Computed values

## Ba3AuIn2 (C2/c)
r2SCAN meta-GGA results
Fermi-level density of states: 0.64 per eV per atom

## HfFe2P2 (P-3m1)
r2SCAN meta-GGA results
Fermi-level density of states: 0.56 per eV per atom

## K2LiMnP2 (Ibam)
r2SCAN meta-GGA results
Fermi-level density of states: 0.25 per eV per atom

## Pu2RhCu3 (R-3m)
r2SCAN meta-GGA results
Fermi-level density of states: 0.81 per eV per atom

## Ba3O2F (Immm)
r2SCAN meta-GGA results
Fermi-level density of states: 0.26 per eV per atom

## ordered Sr0.5Ca0.5Au5 (Pmmm)
r2SCAN meta-GGA results
Fermi-level density of states: 0.30 per eV per atom

## Sr3ZnIn3 (C2/m)
r2SCAN meta-GGA results
Fermi-level density of states: 0.73 per eV per atom

## ScMg5Pd6 (P2/m)
r2SCAN meta-GGA results
Fermi-level density of states: 0.42 per eV per atom